BaMgCu2 (P6_3/mmc) by r²SCAN => unscreened free-carrier plasma energy ħω_p 4.46 eV, minimum unscreened plasma energy over polarizations 3.35 eV, lowest plasmon frequency 8.06 eV, localized surface plasmon resonance quality factor −ε_1/ε_2 at 633 nm 1.0, total solar absorptance of an opaque surface 36 %, T_lum (film thickness 10 nm) 50 %
YCuAl2 (Cmcm) by r²SCAN => unscreened free-carrier plasma energy ħω_p 5.29 eV, minimum unscreened plasma energy over polarizations 4.41 eV, lowest plasmon frequency 14.05 eV, localized surface plasmon resonance quality factor −ε_1/ε_2 at 633 nm 0.04, total solar absorptance of an opaque surface 40 %, T_lum (film thickness 10 nm) 37 %
Mg3Pt3Ga2 (P6_3/mcm) by r²SCAN => unscreened free-carrier plasma energy ħω_p 4.63 eV, minimum unscreened plasma energy over polarizations 4.51 eV, lowest plasmon frequency 13.51 eV, localized surface plasmon resonance quality factor −ε_1/ε_2 at 633 nm 1.4, total solar absorptance of an opaque surface 26 %, T_lum (film thickness 10 nm) 31 %
YAgGa (Imm2) by r²SCAN => unscreened free-carrier plasma energy ħω_p 3.51 eV, minimum unscreened plasma energy over polarizations 3.13 eV, lowest plasmon frequency 12.85 eV, localized surface plasmon resonance quality factor −ε_1/ε_2 at 633 nm 0.26, total solar absorptance of an opaque surface 44 %, T_lum (film thickness 10 nm) 32 %
Sr2Au2Al (C2/m) by r²SCAN => unscreened free-carrier plasma energy ħω_p 2.99 eV, minimum unscreened plasma energy over polarizations 2.21 eV, lowest plasmon frequency 8.52 eV, localized surface plasmon resonance quality factor −ε_1/ε_2 at 633 nm 0.66, total solar absorptance of an opaque surface 37 %, T_lum (film thickness 10 nm) 39 %
Ca2MgPd4Ge3 (P-4m2) by r²SCAN => unscreened free-carrier plasma energy ħω_p 4.77 eV, minimum unscreened plasma energy over polarizations 4.00 eV, lowest plasmon frequency 12.76 eV, localized surface plasmon resonance quality factor −ε_1/ε_2 at 633 nm 0.89, total solar absorptance of an opaque surface 33 %, T_lum (film thickness 10 nm) 45 %
Mg8Ag2In (C2/m) by r²SCAN => unscreened free-carrier plasma energy ħω_p 5.88 eV, minimum unscreened plasma energy over polarizations 5.35 eV, lowest plasmon frequency 10.38 eV, localized surface plasmon resonance quality factor −ε_1/ε_2 at 633 nm 1.7, total solar absorptance of an opaque surface 16 %, T_lum (film thickness 10 nm) 22 %
ZnIn12Bi3 (P4/mmm) by r²SCAN => unscreened free-carrier plasma energy ħω_p 6.12 eV, minimum unscreened plasma energy over polarizations 6.07 eV, lowest plasmon frequency 11.13 eV, localized surface plasmon resonance quality factor −ε_1/ε_2 at 633 nm 1.3, total solar absorptance of an opaque surface 16 %, T_lum (film thickness 10 nm) 13 %
Tl2PaSn2S6 (C2/m) by r2SCAN+rVV10 => unscreened free-carrier plasma energy ħω_p 1.80 eV, minimum unscreened plasma energy over polarizations 0.78 eV, lowest plasmon frequency 0.88 eV, width of the transparency window above the plasmon 0.37 eV, total solar absorptance of an opaque surface 71 %, T_lum (film thickness 10 nm) 63 %
MgTiPt14 (P4/mmm) by r²SCAN => unscreened free-carrier plasma energy ħω_p 4.58 eV, minimum unscreened plasma energy over polarizations 4.04 eV, localized surface plasmon resonance quality factor −ε_1/ε_2 at 633 nm 0.51, total solar absorptance of an opaque surface 27 %, T_lum (film thickness 10 nm) 13 %, spectral extent of optical hyperbolicity 0.00 eV
BaAg2P2 (I4/mmm) by r²SCAN => unscreened free-carrier plasma energy ħω_p 2.10 eV, minimum unscreened plasma energy over polarizations 1.99 eV, lowest plasmon frequency 12.53 eV, total solar absorptance of an opaque surface 62 %, T_lum (film thickness 10 nm) 38 %, spectral extent of optical hyperbolicity 0.00 eV
ordered Mg0.5Zn0.5 (Cmmm) by r²SCAN => unscreened free-carrier plasma energy ħω_p 7.85 eV, minimum unscreened plasma energy over polarizations 7.26 eV, lowest plasmon frequency 11.89 eV, localized surface plasmon resonance quality factor −ε_1/ε_2 at 633 nm 1.6, total solar absorptance of an opaque surface 16 %, T_lum (film thickness 10 nm) 16 %
CrMnB4 (Immm) by r²SCAN => unscreened free-carrier plasma energy ħω_p 3.59 eV, minimum unscreened plasma energy over polarizations 3.48 eV, total solar absorptance of an opaque surface 47 %, T_lum (film thickness 10 nm) 26 %, spectral extent of optical hyperbolicity 0.00 eV, mean imaginary dielectric constant ε₂ due to interband transitions at wavelengths of 800 to 2500 nm 28
ScTiRuRh (P4mm) by r²SCAN => unscreened free-carrier plasma energy ħω_p 2.98 eV, minimum unscreened plasma energy over polarizations 2.72 eV, lowest plasmon frequency 10.77 eV, total solar absorptance of an opaque surface 44 %, T_lum (film thickness 10 nm) 22 %, spectral extent of optical hyperbolicity 0.00 eV
Heusler Co2NbAl (Fm-3m) by r²SCAN => unscreened free-carrier plasma energy ħω_p 3.04 eV, lowest plasmon frequency 16.78 eV, total solar absorptance of an opaque surface 49 %, T_lum (film thickness 10 nm) 13 %, mean imaginary dielectric constant ε₂ due to interband transitions at wavelengths of 800 to 2500 nm 15
Ni2Bi3Te (C2/m) by r²SCAN => unscreened free-carrier plasma energy ħω_p 3.28 eV, minimum unscreened plasma energy over polarizations 2.27 eV, lowest plasmon frequency 16.48 eV, localized surface plasmon resonance quality factor −ε_1/ε_2 at 633 nm 0.04, total solar absorptance of an opaque surface 40 %, T_lum (film thickness 10 nm) 20 %
Y2NiIrSi4 (Amm2) by r²SCAN => unscreened free-carrier plasma energy ħω_p 4.59 eV, minimum unscreened plasma energy over polarizations 2.62 eV, lowest plasmon frequency 17.44 eV, total solar absorptance of an opaque surface 43 %, T_lum (film thickness 10 nm) 29 %, spectral extent of optical hyperbolicity 0.00 eV
MnRhPdZn (F-43m) by r²SCAN => unscreened free-carrier plasma energy ħω_p 4.06 eV, total solar absorptance of an opaque surface 42 %, T_lum (film thickness 10 nm) 21 %, mean imaginary dielectric constant ε₂ due to interband transitions at wavelengths of 800 to 2500 nm 36
ScMgNb (P4/nmm) by r²SCAN => unscreened free-carrier plasma energy ħω_p 3.36 eV, minimum unscreened plasma energy over polarizations 2.16 eV, lowest plasmon frequency 12.65 eV, localized surface plasmon resonance quality factor −ε_1/ε_2 at 633 nm 0.37, total solar absorptance of an opaque surface 37 %, T_lum (film thickness 10 nm) 24 %
Y2ScPt9 (P4/mmm) by r²SCAN => unscreened free-carrier plasma energy ħω_p 4.59 eV, minimum unscreened plasma energy over polarizations 4.41 eV, lowest plasmon frequency 12.59 eV, total solar absorptance of an opaque surface 43 %, T_lum (film thickness 10 nm) 11 %, spectral extent of optical hyperbolicity 0.00 eV
Ni5InAs (P4/mmm) by r²SCAN => unscreened free-carrier plasma energy ħω_p 2.82 eV, minimum unscreened plasma energy over polarizations 2.66 eV, lowest plasmon frequency 14.90 eV, localized surface plasmon resonance quality factor −ε_1/ε_2 at 633 nm 0.46, total solar absorptance of an opaque surface 36 %, T_lum (film thickness 10 nm) 27 %
Sr3Ge4 (Immm) by r²SCAN => unscreened free-carrier plasma energy ħω_p 3.47 eV, minimum unscreened plasma energy over polarizations 1.95 eV, lowest plasmon frequency 12.67 eV, total solar absorptance of an opaque surface 56 %, T_lum (film thickness 10 nm) 42 %, spectral extent of optical hyperbolicity 0.00 eV
ZrTi2In4 (I4/mmm) by r²SCAN => unscreened free-carrier plasma energy ħω_p 3.09 eV, lowest plasmon frequency 13.45 eV, total solar absorptance of an opaque surface 50 %, T_lum (film thickness 10 nm) 27 %, spectral extent of optical hyperbolicity 0.00 eV, mean imaginary dielectric constant ε₂ due to interband transitions at wavelengths of 800 to 2500 nm 26
BaLaZn2Ge2 (P-3m1) by r²SCAN => unscreened free-carrier plasma energy ħω_p 2.29 eV, minimum unscreened plasma energy over polarizations 0.93 eV, lowest plasmon frequency 11.88 eV, total solar absorptance of an opaque surface 54 %, T_lum (film thickness 10 nm) 34 %, spectral extent of optical hyperbolicity 0.00 eV